First-principles data

r²SCAN run on Rb3H2(BH4) (Cmc21) finished: CBM effective mass = 1.30 m₀
r²SCAN run on ZnPdGaO4 (C2/m) finished: magnetic moment = 0.00 μ_B/atom
r2SCAN+rVV10 run on Cs2SnI5Cl (I4mm) finished: ⟨V_Bader⟩(Cs) = 40.2 Å³, ⟨V_Bader⟩(Sn) = 16.8 Å³, ⟨V_Bader⟩(I) = 48.5 Å³, ⟨V_Bader⟩(Cl) = 36.9 Å³
r²SCAN run on VMnCoIr (Pmmm) finished: ε2 at 0.5 eV excluding the intraband (Drude) term = 57, ε2 at 0.75 eV excluding the intraband (Drude) term = 49, ε2 at 1 eV excluding the intraband (Drude) term = 39, ε2 at 1.25 eV excluding the intraband (Drude) term = 28, ε2 at 1.5 eV excluding the intraband (Drude) term = 25, ε2 at 2 eV excluding the intraband (Drude) term = 29